Sr2W3O8 (space group C2/m) / PBEsol / unit cell volume (Z = 2): 342.9 Å³
alpha-Sn (space group Fd-3m) / PBEsol / cell volume: 280.5 Å³ / number of atoms in the cell: 8
NbP (space group I41md) / PBEsol / cell volume V (8 atoms): 124.3 Å³
InCu3O2 (space group Pmma) / SevenNet-0 (machine-learned potential) / volume of the unit cell (12 atoms): 178.7 Å³
AuHf4Pd3 (space group Pm) / MACE-MPA-0 (machine-learned potential) / volume of the unit cell (Z = 1): 152.1 Å³ / volume per atom: 19.01 Å³
Al2Ga2NSb3 (space group Cm) / PET-OMat-S (machine-learned potential) / unit cell volume: 380.7 Å³ / number of atoms in the cell: 16
AlIn3Zn2Zr6 (space group I4mm) / HSE06 / cell volume V: 486.9 Å³ / number of atoms in the cell: 24
Cs2Zn2BeSe4 (space group C222) / r2SCAN+rVV10 / unit-cell volume (18 atoms): 487.1 Å³ / volume per atom: 27.06 Å³